First-principles data

We ran r²SCAN on Zr6GaSi (space group #187) and found that its volume of the conventional unit cell (8 atoms) is 162.1 Å³.